Q: What does PBE give for CuZr (Cm)?
A: The unit cell volume is 281.9 Å³ and the number of formula units Z is 8.